Task: estimate the r2SCAN result for Mg5In4 (space group I4/mmm).
Answer: unit cell volume 412.4 Å³ and number of formula units Z 2

Task: estimate the LAK result for HfTiZr2O8 (space group P-1).
Answer: unit cell volume 148.5 Å³, number of formula units Z 1 and volume per atom 12.37 Å³

Task: estimate the PBE result for Co4Cu3Al7 (space group P3m1).
Answer: unit cell volume 184.9 Å³, number of formula units Z 1 and volume per atom 13.20 Å³

Task: estimate the r2SCAN result for DyFe3Co2 (space group P6/mmm).
Answer: unit cell volume (6 atoms) 86.22 Å³